Simulation summary

When SrRhSi (Pnma) is calculated with r²SCAN, the unit cell volume is 237.7 Å³, the number of formula units Z is 4 and the volume per atom is 19.81 Å³.